Bi3InS6 (space group No. 160) (+1.5% biaxial strain parallel to (0001)) was studied in rVV10, where its computed VBM–CBM gap equals 0.5 eV.
Within HSE06+D3(BJ), beta-AuSe (space group C2/m) (+1.5% uniaxial strain along [001], other dimensions held) is found to have a frequency of the lowest Γ-point optical mode (negative values denote imaginary frequencies) of 55.34 cm⁻¹.
Y7IrS5 (space group Cmc21) was studied in HSE, where its computed VBM–CBM gap equals 0.0 eV.
the Cr3Mg2S8Sc (0001) surface (space group No. 166) (top layer a half layer of Sc, then Mg, from the bulk band edges) was studied in HSE, where its E_vac − E_CBM equals 3.2 eV.
GaNi2 (space group No. 194) was studied in r²SCAN, where its calculated density equals 9.05 g/cm^3.
GaHfTiZn (space group No. 119) was studied in DFT-LDA, where its frequency of the lowest Γ-point optical mode (negative values denote imaginary frequencies) equals 158.3 cm⁻¹.
Pd4Zr3 (space group No. 148) was studied in r²SCAN, where its wavelength at the reflectance minimum equals 480 nm and its R_min at the reflectivity dip equals 42 %.
BaNi2O7Sn2 (space group No. 139) was studied in r2SCAN+U, where its gravimetric heat capacity at constant volume (298 K) equals 0.397 J g⁻¹ K⁻¹.